DFT results

DFT-r2SCAN run on NaTl2IrF6 (Fm-3m) finished: mean Bader charge (Na) = 0.91 e, mean Bader charge (Tl) = 0.89 e, mean Bader charge (Ir) = 1.70 e, mean Bader charge (F) = -0.73 e